Computed values

DFT-r2SCAN predicts that Ta2V3Ni (R-3m, no. 166) has a cell volume (hexagonal axes) of 258.3 Å³, a number of atoms in the cell of 18 and a volume per atom of 14.35 Å³. DFT-r2SCAN gives chalcopyrite copper indium ditelluride a cell volume (Z = 4) of 485.1 Å³. PET-OMat-S (machine-learned potential) gives Co4NiAl3 (P4mm, no. 99) a cell volume (Z = 1) of 95.71 Å³. DFT-r2SCAN gives CoB (I41/amd) a cell volume of 122.7 Å³, a number of formula units Z of 8 and a volume per atom of 7.670 Å³. DFT (LDA) gives SrLi4Ge3 (P4/mmm, no. 123) a cell volume of 156.6 Å³ and a number of formula units Z of 1. r2SCAN+rVV10 predicts that NiAs-type manganese monotelluride has a cell volume (Z = 2) of 96.12 Å³. DFT-r2SCAN gives Sc3GaO (Pm-3m, no. 221) a cell volume of 81.55 Å³ and a number of atoms in the cell of 5. DFT-r2SCAN gives HfZn3 (Fm-3m, no. 225) a cell volume of 251.0 Å³ and a number of atoms in the cell of 16. DFT-PBE gives Ru5Rh (Pmm2) a cell volume (Z = 2) of 165.6 Å³. DFT-r2SCAN gives BaMnWO6 (P312, no. 149) a cell volume of 129.8 Å³ and a number of atoms in the cell of 9. PET-MAD-S 1.6 (machine-learned potential) gives RhCuAl4 (P4/mcc, no. 124) a cell volume of 184.4 Å³, a number of atoms in the cell of 12 and a volume per atom of 15.36 Å³. MACE-MPA-0 (machine-learned potential) gives Ba2NdPaO6 (Fm-3m) a cell volume (Z = 4) of 737.9 Å³. r2SCANh predicts that YCoHfN3 (C2/m, no. 12) has a cell volume (Z = 4) of 275.5 Å³. r2SCAN+rVV10 predicts that TiMo3S4Se4 (Pmm2, no. 25) has a cell volume (12 atoms) of 235.0 Å³. DFT (LDA) predicts that CsCl-type TiRh has a cell volume (Z = 1) of 28.20 Å³. DFT-r2SCAN gives L12 PdCu3 (Pm-3m, no. 221) a cell volume (Z = 1) of 49.48 Å³.